First-principles data

## Cs2NaInH6 (R-3m), gap: G0W0, wavelength: 589, thickness: 500
an independent-particle absorption spectrum (r²SCAN, shifted to G0W0's gap) results
theoretical height of the onset of absorption above the band gap: 1.32 eV
refractive index at 589 nm: 1.82
birefringence at 589 nm: 0.003

## Li2CuAlAs2 (P-4m2), gap: HSE06, wavelength: 589, thickness: 500
an independent-particle absorption spectrum (r²SCAN, shifted to HSE06's gap) results
theoretical height of the onset of absorption above the band gap: 0.20 eV
refractive index at 589 nm: 3.64
birefringence at 589 nm: 0.178

## LiAgSn2Te3 (R3m), gap: HSE06, wavelength: 589, thickness: 500
an independent-particle absorption spectrum (r²SCAN, shifted to HSE06's gap) results
theoretical height of the onset of absorption above the band gap: 0.24 eV
spread of the onset of absorption between polarisations: 0.02 eV
absorption coefficient at 589 nm: 61.01 per μm
limiting solar efficiency of a film 500 nm thick: 23.6 %
refractive index at 589 nm: 5.42
birefringence at 589 nm: 0.626

## NaTiON (Pmmn), gap: HSE06, wavelength: 589, thickness: 500
an independent-particle absorption spectrum (r²SCAN, shifted to HSE06's gap) results
theoretical height of the onset of absorption above the band gap: 0.00 eV
spread of the onset of absorption between polarisations: 2.60 eV
absorption coefficient at 589 nm: 6.49 per μm
limiting solar efficiency of a film 500 nm thick: 32.2 %